DFT results

* Mn2VO9 (space group P21): HSE electronic permittivity 4.61, refractive index 2.15, birefringence 0.452, reflectance below the gap 0.133, electronic polarisability 21.2 Å³ per formula unit
* InAl(BO₃)₂ (space group R3̄): r²SCAN electronic permittivity 3.27, ionic permittivity 5.49, refractive index 1.81, birefringence 0.088, reflectance below the gap 0.083, electronic polarisability 9.38 Å³ per formula unit
* Ni2PtF8 (space group C2/m): r²SCAN+U and HSE06 electronic permittivity 2.80, ionic permittivity 2.22, refractive index 1.67, birefringence 0.104, reflectance below the gap 0.063, electronic polarisability 11.6 Å³ per formula unit
* glaserite-type K3Na(SeO4)2 (space group P-3m1): r²SCAN electronic permittivity 2.43, refractive index 1.56, birefringence 0.020, reflectance below the gap 0.048, electronic polarisability 17.0 Å³ per formula unit, highest polar longitudinal frequency 963 cm-1
* Gd2NCl3 (space group Pbcn): r²SCAN and HSE06 electronic permittivity 3.95, ionic permittivity 7.62, refractive index 1.99, birefringence 0.087, reflectance below the gap 0.109, electronic polarisability 16.0 Å³ per formula unit
* Ba3Mn2RuO9 (space group R3m): HSE electronic permittivity 5.56, refractive index 2.36, birefringence 0.309, reflectance below the gap 0.164, electronic polarisability 28.9 Å³ per formula unit
* K₄BeP₂ (space group R3̄m): r²SCAN and r²SCAN+rVV10 electronic permittivity 3.98, ionic permittivity 3.61, refractive index 1.99, birefringence 0.199, reflectance below the gap 0.110, electronic polarisability 26.3 Å³ per formula unit
* Ba₆Ru₂ON₆ (space group R3̄): PBEsol+U electronic permittivity 12.3, ionic permittivity 13.7, refractive index 3.51, birefringence 0.428, reflectance below the gap 0.310, electronic polarisability 58.3 Å³ per formula unit